LiTe3 (space group Im-3m) | r²SCAN+rVV10 | volumetric mass density: 5.71 g/cm³ | formation energy ΔEcp relative to the most competing phases: 7 meV per atom | cohesive energy: 2.72 eV/atom | DOS at the Fermi level: 0.32 per eV per atom [measured: LiTe3 (trigonal, P-3c1): density 5.53 g/cm³ (X-ray density)]
SrCd2Sb2 (space group P-3m1) | r²SCAN+rVV10 | volumetric mass density: 6.11 g/cm³ | formation energy ΔEcp relative to the most competing phases: -60 meV per atom | cohesive energy: 2.68 eV/atom
Al2GeO (space group I-42d) | DFT-r2SCAN | volumetric mass density: 3.765 g/cm³ | mean nearest-neighbor separation: 2.082 Å | unit-cell parameter a: 4.888 Å | lattice constant c: 10.53 Å | mean O-site bond distance (CN = 4): 1.961 Å
titanium dioxide (space group C2/m) | DFT-r2SCAN | volumetric mass density: 3.40 g/cm³ | formation energy ΔEcp relative to the most competing phases: 25 meV per atom | cohesive energy: 6.76 eV/atom [measured: TiO2 (phase not stated): density 4.23 g/cm³ (fully dense), cohesive energy 435 kcal/mol]
InB (space group C2/m) | DFT-r2SCAN | volumetric mass density: 5.96 g/cm³ | cohesive energy: 4.25 eV/atom | DOS at the Fermi level: 0.22 per eV per atom
IrLi (space group P-6m2) | DFT-r2SCAN | volumetric mass density: 12.44 g/cm³ | formation energy ΔEcp relative to the most competing phases: 25 meV per atom | DOS at the Fermi level: 0.543 per eV per atom
In4AuIr (space group P4/mmm) | DFT-r2SCAN | volumetric mass density: 10.49 g/cm³ | formation energy ΔEcp relative to the most competing phases: -18 meV per atom | cohesive energy: 3.67 eV/atom | DOS at the Fermi level: 0.46 per eV per atom
OsTa4 (space group R-3m) | DFT-r2SCAN | volumetric mass density: 17.88 g/cm³ | formation energy ΔEcp relative to the most competing phases: 21 meV per atom | cohesive energy: 8.27 eV/atom | DOS at the Fermi level: 0.56 per eV per atom
Co2TaAs3 (space group Cmcm) | r²SCAN+rVV10 | volumetric mass density: 10.05 g/cm³ | formation energy ΔEcp relative to the most competing phases: 320 meV per atom | cohesive energy: 4.65 eV/atom | DOS at the Fermi level: 0.29 per eV per atom
amorphous Hf0.59La0.32Sr0.09O1.07N0.46 | r²SCAN+rVV10 (remark: a learned potential made the glass) | specific mass: 7.87 g/cm³
MgLiCsH4 (space group R3m) | DFT-r2SCAN | volumetric mass density: 2.60 g/cm³ | formation energy ΔEcp relative to the most competing phases: 33 meV per atom | cohesive energy: 2.24 eV/atom
CeO (space group Fm-3m) | DFT-r2SCAN | volumetric mass density: 8.24 g/cm³ | formation energy ΔEcp relative to the most competing phases: -34 meV per atom | cohesive energy: 6.49 eV/atom | DOS at the Fermi level: 0.67 per eV per atom [measured: density 7.9 g/cm³]
CrScTeO6 (space group P-31c) | r²SCAN+U | volumetric mass density: 5.28 g/cm³ | formation energy ΔEcp relative to the most competing phases: 21 meV per atom
CaCuScTe3 (space group Cmcm) | r²SCAN+rVV10 | volumetric mass density: 5.61 g/cm³
V2As2O7 (space group I41md) | r²SCAN+U | volumetric mass density: 3.72 g/cm³ | formation energy ΔEcp relative to the most competing phases: 169 meV per atom
Ca5V3O12 (space group Pnma) | DFT-r2SCAN | volumetric mass density: 3.22 g/cm³ | formation energy ΔEcp relative to the most competing phases: -9 meV per atom | cohesive energy: 6.02 eV/atom | DOS at the Fermi level: 0.44 per eV per atom
Co2NiCaO6 (space group C2/m) | DFT-r2SCAN | volumetric mass density: 4.71 g/cm³ | formation energy ΔEcp relative to the most competing phases: -23 meV per atom | cohesive energy: 5.02 eV/atom
Pd3RhSr2As4 (space group P-4m2) | DFT-r2SCAN | volumetric mass density: 7.55 g/cm³
V7Ti16CuO40 (space group P-1) | r²SCAN+U | volumetric mass density: 4.43 g/cm³ | formation energy ΔEcp relative to the most competing phases: 38 meV per atom
amorphous Sn0.44Ga0.29In0.27O1.72 | r²SCAN+rVV10 (remark: a learned potential made the glass) | gravimetric density: 6.409 g/cm³ | Young's modulus: 124.098 GPa | average cation coordination number: 5.509 | mean bond length: 2.054 Å | formation energy E_f: -1.828 eV/atom
scandium(III) sulfide (space group C2/m) | DFT-r2SCAN | volumetric mass density: 2.87 g/cm³ | formation energy ΔEcp relative to the most competing phases: 38 meV per atom | cohesive energy: 5.54 eV/atom [measured: Sc2S3 (Fddd): cohesive energy 5.71 eV per atom (heats of formation); Sc2S3 (orthorhombic, Fddd): density 2.91 g/cm³ (298 K)]
Tl3TaSe4 (space group I-43m) | r²SCAN+rVV10 | volumetric mass density: 7.53 g/cm³ | formation energy ΔEcp relative to the most competing phases: -45 meV per atom | cohesive energy: 3.93 eV/atom
LaLiF4 (space group I41/a) | DFT-r2SCAN | volumetric mass density: 4.48 g/cm³ | formation energy ΔEcp relative to the most competing phases: 43 meV per atom | cohesive energy: 5.52 eV/atom
palladium selenate (space group C2/c) | r²SCAN+rVV10 | volumetric mass density: 4.92 g/cm³ | formation energy ΔEcp relative to the most competing phases: 96 meV per atom | cohesive energy: 3.67 eV/atom
AlTaZrC (space group P-6m2) | DFT-r2SCAN | volumetric mass density: 8.266 g/cm³ | mean nearest-neighbor separation: 2.400 Å | unit-cell parameter a: 3.179 Å | lattice constant c: 14.28 Å | minimum nearest-neighbour distance for Al: 2.865 Å
Cu2InGaS4 (space group I-42m) | r²SCAN+rVV10 | volumetric mass density: 4.66 g/cm³ | formation energy ΔEcp relative to the most competing phases: 3 meV per atom | cohesive energy: 3.94 eV/atom
Ga3OCl5 (space group P-1) | DFT-r2SCAN | volumetric mass density: 2.78 g/cm³ | formation energy ΔEcp relative to the most competing phases: 29 meV per atom | cohesive energy: 3.35 eV/atom
amorphous SnO2-SiO2-Ga2O3 (molar ratio 58.9:30:11.1) | r²SCAN+rVV10 (remark: a learned potential made the glass) | specific mass: 5.12 g/cm³
KCs5AsI3 (space group P21/c) | DFT-r2SCAN | volumetric mass density: 3.57 g/cm³ | formation energy ΔEcp relative to the most competing phases: 19 meV per atom | cohesive energy: 2.32 eV/atom
amorphous Al0.53Si0.47O1.37N0.24 | r²SCAN+rVV10 (remark: a learned potential made the glass) | gravimetric density: 2.817 g/cm³ | Young's modulus: 130.946 GPa | average cation coordination number: 4.247 | mean bond length: 1.748 Å | formation energy E_f: -2.742 eV/atom
CuTmAs2 (space group P4/nmm) | DFT-r2SCAN | volumetric mass density: 8.78 g/cm³
SnCSi6 (space group Cm) | DFT-r2SCAN | volumetric mass density: 3.301 g/cm³ | mean nearest-neighbor separation: 2.166 Å | unit-cell parameter a: 12.55 Å | b: 3.731 Å | lattice constant c: 6.528 Å | interaxial angle β in the conventional cell: 99.86 °